Computed values

At the HSE06 with spin–orbit coupling level, holes in the valence band of MgCuP [Pnma, orthorhombic] shows a thermoelectric power (TEP) at 900 K with doping of 1e+18 per cubic centimetre of 33 uV/K, a thermoelectric power (TEP) at 900 K with doping of 1e+19 per cubic centimetre of 320 uV/K, a thermoelectric power (TEP) at 900 K with doping of 1e+20 per cubic centimetre of 233 uV/K and a thermoelectric power (TEP) at 900 K with doping of 1e+21 per cubic centimetre of 85 uV/K.
According to HSE06 with spin–orbit coupling, holes in the valence band of BiInO₃ [Pna2₁, orthorhombic] has a thermoelectric power (TEP) at 900 K with doping of 1e+18 per cubic centimetre of 840 uV/K, a thermoelectric power (TEP) at 900 K with doping of 1e+19 per cubic centimetre of 642 uV/K, a thermoelectric power (TEP) at 900 K with doping of 1e+20 per cubic centimetre of 443 uV/K and a thermoelectric power (TEP) at 900 K with doping of 1e+21 per cubic centimetre of 243 uV/K.
At the HSE06 with spin–orbit coupling level, holes in the valence band of Ba₂Si₃O₈ [P2₁/c, monoclinic] (remark: The holes are so heavy that they may hop rather than move in bands, which the calculation assumes) shows a thermoelectric power (TEP) at 900 K with doping of 1e+18 per cubic centimetre of 828 uV/K, a thermoelectric power (TEP) at 900 K with doping of 1e+19 per cubic centimetre of 630 uV/K, a thermoelectric power (TEP) at 900 K with doping of 1e+20 per cubic centimetre of 431 uV/K and a thermoelectric power (TEP) at 900 K with doping of 1e+21 per cubic centimetre of 235 uV/K.
At the HSE06 with spin–orbit coupling level, holes in NbBO4 [I41/amd] shows a thermoelectric power (TEP) at 900 K with doping of 1e+18 per cubic centimetre of 769 uV/K, a thermoelectric power (TEP) at 900 K with doping of 1e+19 per cubic centimetre of 571 uV/K, a thermoelectric power (TEP) at 900 K with doping of 1e+20 per cubic centimetre of 374 uV/K and a thermoelectric power (TEP) at 900 K with doping of 1e+21 per cubic centimetre of 190 uV/K.
According to r²SCAN with spin–orbit coupling, mobile electrons in rhombohedral NaAsF₆ has a thermoelectric power (TEP) at 900 K with doping of 1e+18 per cubic centimetre of -632 uV/K, a thermoelectric power (TEP) at 900 K with doping of 1e+19 per cubic centimetre of -434 uV/K, a thermoelectric power (TEP) at 900 K with doping of 1e+20 per cubic centimetre of -242 uV/K and a thermoelectric power (TEP) at 900 K with doping of 1e+21 per cubic centimetre of -85 uV/K.
At the HSE06 with spin–orbit coupling level, mobile electrons in ordered ZnSe₀.₅S₀.₅ [R3m, rhombohedral] shows a thermoelectric power (TEP) at 900 K with doping of 1e+18 per cubic centimetre of -415 uV/K, a thermoelectric power (TEP) at 900 K with doping of 1e+19 per cubic centimetre of -225 uV/K and a thermoelectric power (TEP) at 900 K with doping of 1e+20 per cubic centimetre of -80 uV/K.
At the HSE06 with spin–orbit coupling level, holes in the valence band of sarcopside-type Mg₃(PO₄)₂ (remark: The holes are so heavy that they may hop rather than move in bands, which the calculation assumes) shows a thermoelectric power (TEP) at 900 K with doping of 1e+18 per cubic centimetre of 848 uV/K, a thermoelectric power (TEP) at 900 K with doping of 1e+19 per cubic centimetre of 649 uV/K, a thermoelectric power (TEP) at 900 K with doping of 1e+20 per cubic centimetre of 451 uV/K and a thermoelectric power (TEP) at 900 K with doping of 1e+21 per cubic centimetre of 250 uV/K.
According to HSE06 with spin–orbit coupling, mobile electrons in Ba(SCN)₂ [C2/c, monoclinic] has a thermoelectric power (TEP) at 900 K with doping of 1e+18 per cubic centimetre of -789 uV/K, a thermoelectric power (TEP) at 900 K with doping of 1e+19 per cubic centimetre of -591 uV/K, a thermoelectric power (TEP) at 900 K with doping of 1e+20 per cubic centimetre of -392 uV/K and a thermoelectric power (TEP) at 900 K with doping of 1e+21 per cubic centimetre of -192 uV/K.